NbNi₅ (Cmmm) / r²SCAN / cell volume V (12 atoms) 138.1 Å³
NbP (Fm3̄m) / PET-MAD-S 1.6 (machine-learned potential) / unit cell volume 130.7 Å³ / number of atoms in the cell 8 / volume per atom 16.34 Å³